First-principles data

- Hf2NbSb (space group P4/mmm), (101) surface, ending in half a plane of Nb over Hf: r²SCAN E_surf 1.81 J/m2
- MgNa2O12Si5 (space group #13), Al-on-Si substitution, 2f (0.5, 0.85, 0.25), growth limit minimizing the defect's ΔHf: r²SCAN with HSE06 band edges (remark: further charges may be stable) ΔEf(q = 0) with the Fermi energy at the VBM 0.90 eV, ΔEf(q = -1) with the Fermi energy at the VBM 2.46 eV
- Cr4GaLiSe8 (space group #216): r²SCAN shifted to the HSE06 gap long-wavelength refractive index 3.05, high-frequency relative permittivity 9.31, real part of the complex refractive index at 589 nm 3.28, direct optical absorption onset E_onset at 1 μm⁻¹ 1.54 eV, calculated optical absorption onset relative to Eg 0.85 eV, direct optical absorption onset E_onset at 10 μm⁻¹ 1.92 eV
- thortveitite-type As2Ni2O7: r²SCAN+U bulk modulus divided by modulus of rigidity 2.43, longitudinal elastic wave velocity (vl) 6.48 km s⁻¹, transverse speed of sound 3.34 km s⁻¹, mean sound speed 3.74 km s⁻¹, θ_Debye 492 K, minimum lattice contribution to the thermal conductivity 1.4 W/m·K
- UAsTe (space group I4/mmm): r²SCAN minimum As–As interatomic distance 2.95 angstrom, minimum U–As interatomic distance 3.02 angstrom, minimum U–Te interatomic distance 3.18 angstrom
- AuIr3Sn4Sr2 (space group #115): r²SCAN 450 nm reflectance 49 %, 550 nm reflectance 56 %, 633 nm reflectance 55 %, 650 nm reflectance 56 %
- Al3As4In2P (space group #44): GGA-PBEsol (remark: without LO-TO splitting) ω_max(Γ) 392 1/cm
- Nd5Tc2O12 (space group C2/m): r²SCAN (remark: 4f levels left out) convex hull distance ΔE_hull 0.0 meV/atom, ρ 6.70 g/cc, net magnetic moment excluding 4f moments 0.00 μB per formula unit
- InAs0.5625P0.4375/In0.8125Al0.1875As, pseudomorphic on InP0.75Sb0.25(001): HSE06 + SOC conduction-band offset (In0.8125Al0.1875As minus InAs0.5625P0.4375) 0.044 eV, valence-band offset (InAs0.5625P0.4375 minus In0.8125Al0.1875As) -0.060 eV, calculated band gap of InAs0.5625P0.4375 0.672 eV, calculated band gap of In0.8125Al0.1875As 0.657 eV
- CuO2Rb (space group #63): r²SCAN+rVV10 E_form -1.16 eV per atom
- Ge2Li3Sn3 (space group #193): r²SCAN net spin moment 0.00 μB/atom
- orthorhombic Bi2SiO5(100) with a cubic RbF(100) overlayer: r²SCAN+rVV10 closest atomic contact across the interface 2.28 angstrom, interfacial dipole shift -2.95 eV
- B4GdV (space group #55): PBEsol, harmonic softest optical mode frequency at q = 0 in GGA-PBEsol (negative if unstable) 121 1/cm, highest Γ-point phonon frequency without LO-TO splitting (PBEsol) 874 1/cm, PBEsol frequency of the softest cell-doubling mode (negative values denote imaginary modes) 75 1/cm, GGA-PBEsol frequency of the leading phonon instability (negative, 0 if absent) 0 1/cm, highest phonon frequency calculated with PBEsol 883 1/cm, PBEsol mean phonon frequency ⟨ω⟩ 478 1/cm
- Ag3Au2Ge (space group #74): r²SCAN ratio of absorption cross-section to particle volume for a small sphere suspended in water at wavelengths of 400 to 700 nm 19 μm²/μm³, ratio of absorption cross-section to particle volume for a small sphere suspended in water at wavelengths of 700 to 1350 nm 4.2 μm²/μm³
- AlBaCr2O8 (space group #1): r²SCAN+U avg. Bader charge (Ba) 1.68 e, avg. Bader charge (Al) 2.61 e, avg. Bader charge (Cr) 2.17 e, avg. Bader charge (O) -1.08 e
- C7H3NO4Pb (space group #14): r²SCAN+rVV10 minimum C–H interatomic distance 1.08 angstrom, minimum C–O interatomic distance 1.24 angstrom, minimum C–N interatomic distance 1.33 angstrom, minimum C–C interatomic distance 1.39 angstrom, minimum Pb–O interatomic distance 2.39 angstrom
- Br8CaKPu2 (space group #10): r²SCAN+U E_form -2.05 eV per atom
- Al3Co4V (space group #123): MACE-MPA-0 (machine-learned potential) E_form -0.48 eV per atom
- Sr8GaRh3O16 (space group I-42m): r²SCAN V/N 13.6 Å³ per atom
- Ti6Mn6Fe3Ga2Si (space group C2/m): r²SCAN ρ 6.23 g/cc, cohesive energy (E_coh) 4.27 eV per atom, DOS at EF 0.71 per eV per atom
- Ca2HfO6Zr (space group #14), vanadium-on-Hf substitution: r²SCAN with HSE06 band edges E(0/+1) - E_VBM 2.76 eV, donor ionization energy (0/+1) 3.09 eV, acceptor ionization energy (-1/0) 3.42 eV, E_CBM - E(-1/0) 2.43 eV, E(-2/-1) - E_VBM 4.58 eV, E_CBM - E(-2/-1) 1.28 eV
- AlAs2Na3 (space group #72): HSE06 + SOC S_undoped(900 K) with DOS scattering -860 uV/K
- AlCu2Rh (space group #25), biaxially strained by -1% in the (001) plane: HSE V/N 12.9 Å³ per atom
- Na2CuH3 (space group Cmce), Cu on Na's site, site 8f at 0 0.05 0.15, in equilibrium with the phases into which the crystal would decompose: r²SCAN with HSE06 band edges E_form (EF at midgap) 1.12 eV